Computed values

RbCaSb (P4/nmm); rev-vdW-DF2; total spin moment 0.00 μB/formula unit
Heusler Co2MnGa (Fm-3m); DFT-r2SCAN; total magnetic moment 4.4 μB/formula unit
CrN (chromium nitride) (I4/mmm); LAK; magnetic moment per formula unit 0.00 μB
IrNi6Au (P4/mmm); DFT-r2SCAN (remark: another spin order may be lower); total magnetic moment 5.48 μB/formula unit
CsSb(SO4)2 (P-3); rev-vdW-DF2; net magnetic moment per f.u. 0.00 Bohr magnetons
MgSb4Se7 (P-3m1); r2SCAN+rVV10; magnetic moment per formula unit 0.00 μB
Li2MgBr4 (I-42m); DFT-r2SCAN; net magnetic moment 0.00 μB/formula unit
NiV2O6 (Amm2); DFT-r2SCAN (remark: other calculations of this phase find no net moment); net magnetic moment per f.u. 2.00 Bohr magnetons
CaMnSi (P4/nmm); DFT-r2SCAN (remark: other calculations of this phase find no net moment); net moment per formula unit 2.40 μB
Ho2NiPt7 (P4/mmm); DFT-r2SCAN (remark: 4f moments left out; the magnetic order is undecided); net magnetic moment 0.00 μB per formula unit
Zn2BeO3 (Cmc21); r2SCAN+rVV10; total magnetic moment 0.00 μB per formula unit
AuNiO2 (C2/c); DFT-r2SCAN (remark: another spin order may be lower); total magnetic moment per formula unit 1.34 μB
RuIr2Co2 (P-3m1); mBEEF (remark: other calculations of this phase find no net moment); magnetic moment 3.79 μB per formula unit
millerite (NiS) (R3m); rVV10; magnetic moment 0.00 μB per formula unit
Sc3Zr5Co4Si8 (Pm); DFT-r2SCAN; magnetic moment per formula unit 1.35 μB
wurtzite-derived Zn2PN3; r2SCANh; magnetic moment 0.00 μB/formula unit
Sr3Au2Zn2As4 (P-3m1); DFT-r2SCAN; total spin moment per formula unit 0.00 μB
CrRu3 (P6_3/mmc); DFT-PBEsol; total magnetic moment 0.00 μB per formula unit
LuInGa2O6 (P31m); DFT-r2SCAN; magnetic moment 0.00 μB per formula unit
SrLaVO4 (Cmmm); HISS (remark: another spin order may be lower); total magnetic moment per formula unit 2.00 μB
TlH3Br4 (R-3c); r2SCAN+rVV10; total magnetic moment 0.00 μB per formula unit
TlLa7Cl12 (R-3); r2SCAN+rVV10; net magnetic moment 2.01 μB per formula unit
Zn2VSe4 (I-4); DFT-r2SCAN (remark: another spin order may be lower); magnetic moment 1.00 μB per formula unit
Al3Ge10P3 (Pmm2); r2SCAN+rVV10; magnetic moment 0.00 μB/formula unit
TiMn2Si (Fm-3m); mBEEF (remark: doubtful); net magnetic moment 2.00 μB/formula unit
MnV5N3H (Cm); DFT-r2SCAN; total spin moment 0.00 μB/formula unit
ZnTh2N2 (I4/mmm); DFT-r2SCAN; magnetic moment 0.00 μB per formula unit
W2MnRu (Fm-3m); DFT-PBEsol (remark: another spin order may be lower); total spin moment per formula unit 1.44 μB
LaSiO3F (P-62c); DFT-HSE06; magnetic moment 0.00 μB/formula unit
Ge7Si (P6_3mc); r2SCANh; magnetic moment per formula unit 0.00 μB
In2Si2O7 (indium disilicate) (P2_1/c); DFT-r2SCAN; net moment 0.00 μB/formula unit
Cu2Ag2Sn (R-3m); vdW-DF-cx; net moment per formula unit 0.00 μB